Computed values

Pt5RhSe12 [C2/m]
functional: r2SCAN+rVV10
heat of formation: -0.4 eV per atom